DFT-r2SCAN gives rhombohedral Cr2O11Pa2 (R-3m) a total magnetic moment per formula unit of 0.00 μB.
AM05 predicts that orthorhombic Co3Mn2RuSn2 (Fmmm) (remark: another spin order may be lower) has a total magnetic moment of 9.01 μB/formula unit.
DFT-r2SCAN predicts that orthorhombic Pd3Rh3Zr2 (Pmmm) (remark: the magnetic order is undecided) has a net moment per formula unit of 1.02 μB.
DFT-HSE06 gives trigonal CGd2N2O2 (P-3m1) (remark: other calculations of this phase find no net moment) a magnetic moment of 14.0 μB/formula unit.
r2SCAN+rVV10 gives orthorhombic LaSi16Sr7 (Cmmm) a magnetic moment per formula unit of 0.00 μB.
r2SCAN+rVV10 gives monoclinic Cl3CuO2Y2 (P2_1/m) a net moment of 0.00 μB/formula unit.
DFT-r2SCAN predicts that HfTiCr2Ge2 (P-62m) has a net magnetic moment per formula unit of 3.76 μB.
DFT-r2SCAN gives post-aragonite strontium carbonate (Pmmn) a magnetic moment per formula unit of 0.00 μB.